DFT results

According to r²SCAN, AsSe2 (P21) has an electronic contribution to the dielectric constant from r2SCAN of 10.20. According to r²SCAN, HfTaSi2O7 (C2) has a lowest zone-center optical phonon frequency (negative if imaginary) of 130.1 cm⁻¹. According to r²SCAN, AlGa₂Zr (P4/mmm) has a Zr 4d contribution to N(E_F) in states per eV per Zr atom of 0.66, a Ga 4s contribution to N(E_F) in states per eV per Ga atom of 0.11, a Ga 4p contribution to N(E_F) in states per eV per Ga atom of 0.20 and an Al 3p contribution to N(E_F) in states per eV per Al atom of 0.18. At the r2SCAN with HSE06 band edges level, an O dopant on a N site in CaSr₂BN₃ (P4/mmm) (site 1a: 0 0 0) (remark: further charges may be stable) shows a trap level E_t − E_v (0/1+) of 1.70 eV and a trap depth E_c − E_t (0/1+) of 0.00 eV. According to r2SCAN+rVV10, amorphous Hf₀.₇Zr₀.₂Al₀.₁O₁.₉₅ (remark: a learned potential made the glass; this method failed its lab check; its conductivities tend to be low) has an Allen–Feldman thermal conductivity κ_AF at T = 100 K of 0.413 W m⁻¹ K⁻¹, an Allen–Feldman thermal conductivity κ_AF at T = 150 K of 0.585 W m⁻¹ K⁻¹, an Allen–Feldman thermal conductivity κ_AF at T = 200 K of 0.717 W m⁻¹ K⁻¹, an Allen–Feldman thermal conductivity κ_AF at T = 250 K of 0.814 W m⁻¹ K⁻¹, an Allen–Feldman thermal conductivity κ_AF at T = 400 K of 0.973 W m⁻¹ K⁻¹ and an Allen–Feldman thermal conductivity κ_AF at T = 500 K of 1.02 W m⁻¹ K⁻¹. At the r2SCAN + SOC level, K₃Al₄P₂O₈F₉ (P2₁/m) shows an energy separation of the spin-split valence bands of 0.00 meV, a linear spin-splitting coefficient for holes of 0.00 eV Å, a conduction-band spin splitting Δ_c of 0.00 meV and a conduction-band spin-splitting coefficient α of 0.00 eV Å. According to r2SCAN+rVV10 with HSE06 band edges, rubidium auride (110) (Pm3̄m) covered by strontium hafnate (001) (Pnma) has a valence-band offset (film minus the substrate) of -2.97 eV and a conduction-band offset (film minus the substrate) of 2.59 eV. According to HSE06 + SOC, electron transport in Zr₂BaO₅ (C2/m) has a peak thermoelectric power factor per relaxation time at room temperature of 4.6 ×10¹⁰ W/(m K² s), a peak thermoelectric power factor per relaxation time at 600 K of 10 ×10¹⁰ W/(m K² s) and a peak thermoelectric power factor per relaxation time at 900 K of 15 ×10¹⁰ W/(m K² s). According to PET-MAD-S 1.6 (machine-learned potential), MgCa₃N (Pm3̄m) has a shear modulus (VRH average) of 26.72 GPa, a VRH Young's modulus of 65.46 GPa, an elastic stiffness c11 of 73.18 GPa, an elastic stiffness c12 of 22.90 GPa, an elastic stiffness c44 of 27.83 GPa and a Hill-averaged Poisson ratio of 0.225. At the r2SCAN+rVV10 level, the (102̄) facet of In₅Te (P1̄) shows a vacuum work function of 4.06 eV. At the HSE06 level, Ni2Pd7 (Fmmm) shows an electronic density of states near the Fermi level (within about 0.4 eV) of 0.392 states/eV per atom, a spin polarization near the Fermi level of -37.11 % and a max. atomic spin moment m_s of 1.432 Bohr magnetons. According to r²SCAN, AlZnAg₂ (Imm2) has an average volume per atom of 15.8 Å³/atom.